According to DFT-r2SCAN, Zn9Pt2La3 (space group Immm, orthorhombic) has a reflectance at a wavelength of 450 nm of 57 %, a reflectance at a wavelength of 550 nm of 59 %, a reflectance at a wavelength of 633 nm of 61 % and a reflectance at a wavelength of 650 nm of 61 %.
At the DFT-r2SCAN level, In6Ni6La (space group Immm, orthorhombic) shows a DOS at the Fermi level of 0.59 per eV per atom.
According to r2SCAN+U, CoTeO3 (cobalt tellurite) (space group Pnma, orthorhombic) has a vibrational free energy at 50 K of 59 meV per atom, a vibrational free energy at 100 K of 57 meV per atom, a vibrational free energy at 200 K of 47 meV per atom, a vibrational free energy at 298 K of 28 meV per atom, a vibrational free energy at 600 K of -67 meV per atom and a vibrational free energy at 1000 K of -249 meV per atom.
At the r2SCAN with HSE06 band edges level, an O interstitial (O(i)) in Bi2Sr2O5 (space group P21/m, monoclinic) (in the growth that favours it most) shows a defect formation energy of the -2 charge state for EF at the valence band edge of 4.96 eV.
At the DFT-HSE06 level, La2O3 (lanthana) (space group R-3c, rhombohedral) shows a theoretical VBM–CBM gap of 5.16 eV. When La2O3 (P-3m1) is measured, the band gap is 6.0 eV.
At the DFT-r2SCAN level, Sc5ZrCu4 (space group P4/mmm) shows a number of 3d electrons per scandium atom in filled states of 1.9, an occupied Sc 3d band centre relative to EF of -1.70 eV, a number of 4d electrons per zirconium atom in filled states of 3.3, an occupied Zr 4d band centre relative to EF of -1.00 eV, a number of 3d electrons per copper atom in filled states of 9.7 and an occupied Cu 3d band centre relative to EF of -3.36 eV.
According to r2SCAN+rVV10, glassy Si0.64Ca0.36O0.753N0.591 (remark: a learned potential made the glass) has a mass density of 2.853 g/cm^3, a Young's modulus of elasticity of 109.501 GPa, an average coordination number of the cations of 4.696, an average bond length of 2.029 Å and an energy of formation ΔEf of -2.288 eV atom⁻¹.
At the HSEsol level, LuRb2CsTe3 (space group C2/m, monoclinic) shows a static dielectric constant κ of 7.2.